Computed values

1. Gd$_3$HfO$_5$N (space group Cmc2$_1$): r²SCAN volume of the conventional unit cell 578.0 Å³, number of formula units Z 4, volume per atom 14.45 Å³
2. Sc$_6$Al$_2$CN (space group Fm$\bar{3}$m): r²SCAN unit cell volume (Z = 4) 705.7 Å³
3. Mg$_2$GeO$_4$ (space group C2/m): r²SCAN unit cell volume 155.5 Å³, number of atoms in the cell 14
4. Pt$_2$Te (space group P6$_3$/mmc): r2SCAN+SOC cell volume V (Z = 2) 117.3 Å³, volume per atom 19.54 Å³
5. Nb$_2$Al$_3$ (space group Cmcm): GGA-PBEsol unit cell volume 324.1 Å³, number of formula units Z 4
6. Tl2GeClBr3 (space group Immm): PET-OMAD-S (machine-learned potential) unit cell volume 444.0 Å³, number of atoms in the cell 14
7. AgHgSBr (space group P4/mmm): r2SCAN+rVV10 conventional cell volume (16 atoms) 423.2 Å³, volume per atom 26.45 Å³
8. CoPdCu (space group P$\bar{3}$m1): GGA-PBEsol unit cell volume 73.98 Å³, number of atoms in the cell 6, volume per atom 12.33 Å³
9. RhCuB (space group Fdd2): r²SCAN unit cell volume (Z = 16) 543.8 Å³, volume per atom 11.33 Å³
10. Na4Ra3Sb4 (space group Immm): r2SCAN+rVV10 unit cell volume 752.0 Å³, number of formula units Z 2
11. Cd2AsCl (space group R-3m): DFT-LDA unit cell volume (hexagonal axes) 268.1 Å³, number of atoms in the cell 12, volume per atom 22.34 Å³
12. PbZnS$_2$ (space group P3m1): DFT-LDA unit cell volume 98.13 Å³, number of atoms in the cell 4
13. SbAs$_2$Se$_6$ (space group C2/c): PET-MAD-S 1.6 (machine-learned potential) unit cell volume 924.4 Å³, number of atoms in the cell 36
14. NbNi$_5$Pt$_6$ (space group Cmmm): r²SCAN cell volume V (24 atoms) 326.6 Å³, volume per atom 13.61 Å³
15. Cs4Mo4(NSO3)(SO4)7 (space group P1): r2SCAN+U conventional cell volume (48 atoms) 763.2 Å³, volume per atom 15.90 Å³
16. V$_5$Ni (space group P$\bar{1}$): GGA-PBEsol volume of the conventional unit cell (6 atoms) 74.90 Å³
17. LiYSe2 (space group R-3m): r2SCAN+rVV10 volume of the conventional unit cell (hexagonal axes, 12 atoms) 274.2 Å³
18. Mg$_4$ZnSe$_5$ (space group R$\bar{3}$m): SevenNet-l3i5 (machine-learned potential) unit cell volume (hexagonal axes) 619.1 Å³, number of formula units Z 3, volume per atom 20.64 Å³
19. double perovskite Ca$_3$TeO$_6$: r²SCAN volume of the conventional unit cell (Z = 2) 259.6 Å³
20. Ca2NbN3 (space group C2/c): PET-MAD-S 1.6 (machine-learned potential) unit cell volume 369.9 Å³, number of formula units Z 4
21. Cs$_2$TcCl$_6$ (space group Fm$\bar{3}$m): r²SCAN conventional cell volume (Z = 4) 1112 Å³
22. Ba2SrO3 (space group Fddd): r²SCAN cell volume V 1908 Å³, number of atoms in the cell 96
23. Zr$_2$TaC$_3$ (space group I4/mmm): PET-OMat-S (machine-learned potential) unit-cell volume 148.4 Å³, number of formula units Z 2, volume per atom 12.37 Å³
24. K$_2$SnS$_3$ (space group Pnma): r²SCAN volume of the conventional unit cell 693.8 Å³, number of atoms in the cell 24, volume per atom 28.91 Å³